Computed values

Formula & Space group & Theory & Result \\
\hline
Ho3Pd8Te4 & Pm-3m & r2SCAN & volume of the unit cell 298.9 Å³; number of formula units Z 1 \\
merenskyite (PdTe₂) & - & PBEsol & cell volume V (Z = 1) 71.69 Å³ \\
AgAu₂Mg₃Pt₂ & R3̄m & MACE-MPA-0 (machine-learned potential) & unit cell volume (hexagonal axes, Z = 6) 827.2 Å³ \\
Ga₃Pt₂ & P3̄m1 & r2SCAN & cell volume (Z = 1) 81.90 Å³ \\
ordered Sn₀.₅Ge₀.₅Te & R3̄m & SevenNet-l3i5 (machine-learned potential) & cell volume (hexagonal axes) 360.3 Å³; number of atoms in the cell 12 \\
Cl₃K₂N₃O₅Ru & P2₁/m & r2SCANh & volume of the conventional unit cell (28 atoms) 530.9 Å³; volume per atom 18.96 Å³ \\
Os2Si & P63/mmc & r2SCAN & volume of the conventional unit cell 81.06 Å³; number of atoms in the cell 6; volume per atom 13.51 Å³ \\
BaCaFeH₆ & F4̄3m & r2SCAN & volume of the conventional unit cell (36 atoms) 423.0 Å³; volume per atom 11.75 Å³ \\